Simulation summary

| Compound | Space group | Theory | Result |
|---|---|---|---|
| trigonal AlB2N2P | P3m1 | r²SCAN | unit cell volume 57.36 Å³; number of formula units Z 1 |
| tetragonal ZrTiGe | I4/mmm | r²SCAN | unit cell volume 219.2 Å³; number of atoms in the cell 12; volume per atom 18.27 Å³ |
| monoclinic Rb2Tl3GaBr6 | C2/m | r2SCAN+rVV10 | unit cell volume 870.7 Å³; number of formula units Z 2; volume per atom 36.28 Å³ |
| orthorhombic BeWN2 | Pnnm | r²SCAN | unit cell volume 142.4 Å³; number of atoms in the cell 16 |
| tetragonal Zn4BeS5 | I-4 | HSE06 | unit cell volume 373.4 Å³; number of atoms in the cell 20; volume per atom 18.67 Å³ |
| trigonal TiSn3SSe7 | P3m1 | LDA | unit cell volume (Z = 1) 278.6 Å³; volume per atom 23.21 Å³ |
| monoclinic MgWS4 | P2/c | BLYP | unit cell volume (Z = 2) 263.2 Å³ |
| defect chalcopyrite CdGa2Se4 | I-4 | r2SCAN+rVV10 | unit cell volume (14 atoms) 358.1 Å³ |
| TaW7 | P4/mmm | HSE06 | unit cell volume 128.3 Å³; number of formula units Z 1; volume per atom 16.04 Å³ |
| Ni3Al | Fm-3m | EAM (force field) | unit cell volume (Z = 4) 197.0 Å³; volume per atom 12.31 Å³ |
| In3PAs2 | Imm2 | PET-OMat-S (machine-learned potential) | unit cell volume 342.5 Å³; number of formula units Z 2 |
| Sr2ZrTiO6 | P4/mmm | SevenNet-0+D3(BJ) (machine-learned potential) | unit cell volume 132.8 Å³; number of formula units Z 1 |